| Formula | Space group | Case | Method | Remark | Theoretical electronic band gap [eV] |
|---|---|---|---|---|---|
| rhombohedral AmBr6Na3 | R3 | - | hybrid DFT (HSE06) | - | 2.54 |
| orthorhombic Rh2Ti | Cmmm | -0.5% biaxial strain parallel to (001) | hybrid DFT (HSE06) | - | 0.00 |
| tetragonal Cs2FI5Pa | I4mm | - | hybrid DFT (HSE06) | - | 3.22 |
| (110)-oriented monoclinic BiGa2In6 surface | C2/m | film 8.5 angstroms in thickness | HISS+SOC | - | 0.00 |
| cubic BiLa3Se3 | Pm-3m | - | hybrid DFT (HSE06) | - | 0.86 |
| monoclinic Se10Sn3Zr2 | C2/m | sheet, layer count 1 | HSE06+D3 | - | 1.35 |
| MgCN2 | R-3m | - | an optimally tuned hybrid | - | 6.55 |
| cubic CoGaRuTi | F-43m | - | hybrid DFT (HSE06) | doubtful | 0.46 |